Simulation summary

1. glassy SiTe3: r2SCAN+rVV10 (remark: a learned potential made the glass; this method failed its lab check; its conductivities tend to be low) Allen-Feldman thermal conductivity (100 K) 0.102 W/(m K), Allen-Feldman thermal conductivity (150 K) 0.107 W/(m K), Allen-Feldman thermal conductivity (200 K) 0.109 W/(m K), Allen-Feldman thermal conductivity (250 K) 0.110 W/(m K), Allen-Feldman thermal conductivity (400 K) 0.112 W/(m K), Allen-Feldman thermal conductivity (500 K) 0.112 W/(m K)